First-principles data

Formula	Symmetry	System	Functional	Result
intermetallic LaMg5	Cmmm	-	r²SCAN	states at the Fermi level per eV per atom of its element (La 5d) 1.86; states at the Fermi level per eV per atom of its element (La 4f) 0.090
intermetallic YAg2Al2	I4/mmm	-	r²SCAN	plasma frequency 6.17 eV; rms Fermi velocity 8.07 ×10⁵ m/s; resistivity times mean free path 10.8 ×10⁻¹⁶ Ω m²; lowest plasma frequency 5.45 eV; highest plasma frequency 6.50 eV; resistivity times mean free path along best axis 9.68 ×10⁻¹⁶ Ω m²
intermetallic LaYPd4Sn2	P-6m2	-	r²SCAN	electron phonon coupling lambda 0.44; three lowest branches share of lambda 37 %; superconducting temperature 0.35 K; superconducting temperature anisotropic 0.33 K; superconducting temperature by McMillan's formula 0.40 K; superconducting temperature by Allen and Dynes formula 0.40 K
intermetallic La3ScSn12	P4/mmm	-	r²SCAN	volume 26.8 Å³ per atom
Sr2Ca6IrPt	Fm-3m	-	r²SCAN	plasma frequency 3.28 eV; rms Fermi velocity 4.75 ×10⁵ m/s; resistivity times mean free path 22.7 ×10⁻¹⁶ Ω m²
Ta3Rh5	Cmmm	+1.6% biaxial strain in the (001) plane	r²SCAN	lowest optical phonon at the zone centre (negative if imaginary) 101.2 cm⁻¹
thallium uranium oxide (Tl2UO6)	P321	(10-10) surface plane	r²SCAN	surface energy 0.68 J/m²
Sr2Bi2O5	Pnma	-	PBE0	computed band gap 3.94 eV